Calculated properties

(100) tetragonal ordered Ga0.8Al0.2P surface in I-4, film thickness 13.1 Å by PBE+D3 -> E_vac − E_VBM 4.5 eV